r²SCAN+rVV10 with HSE06 band edges gives Sm replacing Ga in monoclinic gallium(III) telluride (No. 9) (site 4a at 0 0.09 0) a zero-phonon line (ZPL) for hole capture at q = -2 of 0.86 eV, a Franck-Condon shift dFC for capture of a hole by a center of charge -2 of 0.38 eV, an average phonon energy for hole capture in charge state -2 of 12 meV, a HR factor S, lower limit (h⁺ capture, charge state -2) of 32.9, a classical nonradiative hole-trapping barrier (defect charge -2 before capture) of 0.14 eV and a luminescence peak if a centre of charge -2 captures a hole radiatively of 0.47 eV.
HSE06 gives triclinic TiPb2CsCl8 (No. 2) a maximum magnitude of the atomic-sphere moment μ(Ti) of 0.82 μB.
r²SCAN+SOC predicts that tetragonal PtCaTe (No. 109) has a density of states within about 0.2 eV of the Fermi energy of 0.292 states/eV per atom.
r2SCAN gives a random substitutional alloy of Pb0.238Ti0.762O2 (No. 136) an atomic volume of 11 Å^3/atom.
PBEsol gives monoclinic AlGaIn3P5 (No. 8) a lowest zone-center optical phonon frequency (negative if imaginary) of 58.44 cm-1.
r²SCAN+rVV10 gives orthorhombic LuO2H2Cl (No. 62) a Lu root mean square displacement (1D RMSD) at 0 K of 0.031 angstrom, an O root mean square displacement (1D RMSD) at 0 K of 0.056 angstrom, a H root mean square displacement (1D RMSD) at 0 K of 0.136 angstrom and a Cl root mean square displacement (1D RMSD) at 0 K of 0.055 angstrom.
r²SCAN+rVV10 predicts that MgHf4Te8 (R-3m) has an unscreened free-carrier plasma energy ħω_p of 2.86 eV, a lowest unscreened intraband plasma energy over electric-field directions of 1.61 eV, a lowest volume plasmon energy Ep of 0.87 eV, a transparency bandwidth above the plasmon resonance of 0.00 eV, an absorptance averaged over the solar spectrum in the opaque limit of 63 % and a T_vis of a 10 nm film of 58 %.
r2SCAN predicts that orthorhombic Mo5W3 (No. 38) has a small-sphere absorption in water over the 400–700 nm range of 9.3 μm²/μm³ and a small-sphere absorption in water over the 700–1350 nm range of 5.0 μm²/μm³.
r2SCAN predicts that YWB4 (Pbam) (at 600 K) has a 50% quantile of the κL-weighted phonon frequency distribution for a 100 nm grain size of 116 cm-1 and a 90% quantile of the κL-weighted phonon frequency distribution for a 100 nm grain size of 421 cm-1.
r2SCAN predicts that rhombohedral Cu8MgY3 (No. 160) has a first-neighbor distance r(Cu–Cu) of 2.52 angstrom, a first-neighbor distance r(Y–Cu) of 2.91 angstrom and a first-neighbor distance r(Mg–Cu) of 2.92 angstrom.
r2SCAN predicts that Sn2TaNbSe4 (P-6m2) has a small-sphere absorption in water over the 400–700 nm range of 17 μm²/μm³ and a small-sphere absorption in water over the 700–1350 nm range of 6.9 μm²/μm³.
r²SCAN shifted to the HSE06 gap gives tetragonal Au5Rb4Fr (No. 123) a computed blueshift of the absorption onset from the bandgap of 1.38 eV, an E_onset (direct absorption, α = 10/μm) of 2.21 eV, an α_dir(589 nm) of 6.5 per μm and an ideal solar conversion efficiency of a 0.5 micron thick PV cell without phonon-assisted absorption of 3.0 %.